Calculations on MnTe2Zn (R3m, no. 160) with DFT-r2SCAN yield an asymptotic Curie temperature of -397 K. With DFT-PBEsol, we obtain for PtTe (Cmcm) an electron-phonon coupling strength λ of 0.405 and an electronic MFP λ_e (T = 300 K) of 10.74 nm. With r2SCAN+rVV10, we obtain for Cl10O7Si6 (P21/m, no. 11) an electron effective mass m* along a direction tilted 10° from the reciprocal axis a* of 0.47 m_e, an electron effective mass along b of 0.54 m_e and an effective mass m_n* for electrons 10° away from the c axis of 0.63 m_e. Calculations on Rh(001) in contact with ZrO2(210) (polar orthorhombic hafnia structure) with r2SCAN+rVV10 (remark: this method failed a lab check: a work of adhesion's change between two substrates) yield an ideal work of separation of 1.73 J m⁻², a W_adh (upper limit 2 × metal surface energy) of 1.73 J m⁻² and a Young–Dupré contact angle of 116 °. With r2SCAN with HSE06 band edges, we obtain for La vacancy in La2MgGeO6 (R-3) a 0–0 transition energy for electron capture starting from charge state -2 of 4.48 eV, a relaxation energy for electron capture in charge state -2 of 1.20 eV, a mean energy of the phonons coupled to electron capture by a center of charge -2 of 53 meV, a lower limit of the Huang-Rhys parameter for electron capture at q = -2 of 22.5, a configuration-coordinate crossing-point barrier for electron capture by the -2 charge state of 2.25 eV and a PL band maximum ħω_max for radiative capture of a CBM electron in charge state -2 of 3.28 eV. Calculations on CoPd4Ni2Ag (P4mm) with DFT-HSE06 yield an electronic density of states near the Fermi level (within about 0.2 eV) of 0.386 states/eV per atom, a spin polarisation of the electronic states near the Fermi level of -48.08 % and a maximum local spin moment of 2.443 μB. Calculations on K2NiF4-type F4NiRb2 with PBEsol+DMFT yield a largest screened d-shell local moment in the paramagnetic phase of 1.932 μB and a largest unscreened (instantaneous) d-shell local moment of 1.949 μB. With DFT-r2SCAN, we obtain for CuO6Pd3 (Cmmm, no. 65) a Pd–O nearest-neighbor distance of 1.94 angstrom and a Cu–O nearest-neighbor distance of 2.09 angstrom. Calculations on CuInLa (P63/mmc, no. 194) with vdW-DF-C09 yield a V/N of 23.0 A^3/atom. Calculations on the GeSe(001)/FeS2(100) heterojunction with r2SCAN+rVV10 with HSE06 band edges yield a valence band offset of GeSe with respect to FeS2 of 1.10 eV and a conduction band offset of GeSe with respect to FeS2 of 0.196 eV. With DFT-r2SCAN, we obtain for Mg2Ni3Rh (P63/mmc) a Ni quadrupolar coupling constant C_Q (absolute value) of 3.14 MHz, a highest Ni NQR frequency of 1.58 MHz, a rhodium electric field gradient (V_zz) of -1.81 ×10²¹ V/m² and an electric field gradient asymmetry η at the rhodium nucleus of 0.00. With r2SCAN+U, we obtain for Fe2Mg3O12Si3 (Ia-3d, no. 230) an avg. Bader charge (Mg) of 1.79 e, an avg. Bader charge (Fe) of 2.00 e, an avg. Bader charge (Si) of 3.30 e and an avg. Bader charge (O) of -1.61 e. With DFT-r2SCAN, we obtain for CaZn2GaSi (I-4m2) a DOS(E_F) of 0.21 per eV per atom. Calculations on Fe(110) in contact with BiOCl(001) (matlockite structure) with r2SCAN+rVV10 yield a vertical distance across the interface of 2.19 angstrom. With DFT-r2SCAN, we obtain for GaInSn4 (Immm, no. 71) a free-carrier plasma frequency of 8.50 eV, a root mean square (RMS) electron velocity on the Fermi surface of 13.1 ×10⁵ m/s, a ρ·λ of 9.26 ×10⁻¹⁶ Ω m², an ω_p,min of 8.17 eV, an ω_p,max of 8.80 eV and a ρλ along the most favorable axis of 8.95 ×10⁻¹⁶ Ω m². With DFT-r2SCAN, we obtain for LaY2Au2 (P4/mbm) (remark: elastically unstable) a mass density of 8.93 g cm⁻³. With HSE06 + SOC, we obtain for holes in the valence band of N4SrTa2 (Cmcm, no. 63) a maximum power factor divided by relaxation time at 300 K of 18 ×10¹⁰ W/(m K² s), a maximum power factor divided by relaxation time at 600 K of 40 ×10¹⁰ W/(m K² s) and a maximum power factor divided by relaxation time at 900 K of 53 ×10¹⁰ W/(m K² s). With r2SCAN+rVV10, we obtain for MnOSe (Pnma) a one-dimensional rms displacement of Mn atoms at 298 K of 0.086 angstrom, a one-dimensional rms displacement of O atoms at 298 K of 0.094 angstrom and a one-dimensional rms displacement of Se atoms at 298 K of 0.092 angstrom. Calculations on Bi3InMo2O12 (C2/c, no. 15) (temperature: 300 K) with DFT-r2SCAN yield a phonon thermal conductivity of 1.4 W/m-K, a lattice thermal conductivity κ_l in the absence of isotopic disorder of 1.4 W/m-K, a lattice thermal conductivity of a polycrystal with 100 nm grains of 1.2 W/m-K, a thermal diffusivity due to phonons of 0.63 mm²/s, an isochoric volumetric heat capacity of 2.29 MJ/(m³ K) and a heat-capacity-weighted mean anharmonic linewidth relative to frequency (%) of 3.3. Calculations on Al2Br2I6Mn (C2/m, no. 12) with DFT-HSE06 yield a largest magnitude of the magnetisation integrated over one Mn-centred atomic sphere of 4.59 μB. With DFT-r2SCAN, we obtain for La4NO3 (Cmmm, no. 65) a modulus of elasticity in shear of 67.4 GPa, an E of 173 GPa, a ν of 0.28, a mass density of 7.36 g cm⁻³, a hydrostatic bulk modulus of 133 GPa and a universal anisotropy index A^U of 0.27. Calculations on Bi2InO6Sr (R3, no. 146) with DFT-r2SCAN yield an elastic stiffness constant C15 of 5.8 GPa. With DFT-HSE06, we obtain for Cs3Ag2BaCl9 (P-3m1) a calculated bandgap of 0.00 eV. With DFT-r2SCAN, we obtain for ClO3ScSr2 (P4/nmm, no. 129) an electron Fröhlich coupling constant of 3.40, a polaron binding energy for electrons of 154 meV, a polaronic electron mass of 1.3 m_e, a hole Fröhlich parameter α_h of 6.90 and a mean energy of the longitudinal polar phonons of 43 meV. Calculations on Cd3STe3Zn (R3m, no. 160) with sX-LDA yield a calculated E_g^dir of 0.801 eV. With DFT-PBEsol, we obtain for Cu2PdSc2 (110) (I4/mmm, no. 139) (thickness t = 11.6 Å) a calculated bandgap of 0.00 eV. Calculations on Ga10O19Si2 (Cmc21, no. 36) with DFT-r2SCAN yield a calculated direct gap E_g^dir of 2.99 eV. With r2SCAN+rVV10, we obtain for amorphous Zn80Sn20 oxide (remark: a learned potential made the glass; this method failed its lab check; its conductivities tend to be low) a diffuson thermal conductivity (Allen-Feldman) at 300 K of 0.782 W/m-K and an α(300 K) of 0.291 mm²/s. Calculations on CaCu (P63/mmc) with r2SCAN+rVV10 yield a shortest Cu–Cu distance of 2.39 angstrom and a Ca–Cu nearest-neighbor distance of 3.02 angstrom. With DFT-r2SCAN, we obtain for Cs2HfO3 (Cmcm, no. 63) a modulus of elasticity in shear of 21 GPa and an E of 55 GPa. With DFT-HSE06, we obtain for FeH6Pa (R-3m, no. 166) a calculated bandgap of 2.37 eV. Calculations on magnesium pyrovanadate (C2/m, no. 12) with DFT-HSE06 yield a calculated direct gap E_g^dir of 4.33 eV, a mass density of 3.29 g cm⁻³ and an energy above the convex hull of competing phases of 22 meV/atom. In the lab, Mg2V2O7 (triclinic, P-1) shows a density of 3.1 g/cm³.